Simulation summary

Q: What does r²SCAN give for tetragonal BiSn3Ag4Sr2 in #115?
A: The spectral extent of optical hyperbolicity is 0.00 eV and the average interband contribution to Im(ε) in the 800–2500 nm range is 34.

Task: estimate the r²SCAN result for monoclinic Hf5ScN5 in #12 (remark: metallic, and in good metals electrons carry most of the heat).
Answer: electronic thermal conductivity LσT at 300 K (Wiedemann–Franz) 21 W/mK, Pugh ratio (K/G) 1.68, longitudinal elastic wave velocity (vl) 5.96 km s⁻¹, transverse acoustic velocity 3.43 km s⁻¹, average sound velocity 3.81 km s⁻¹, θD 488 K and theoretical minimum κL 1.3 W/mK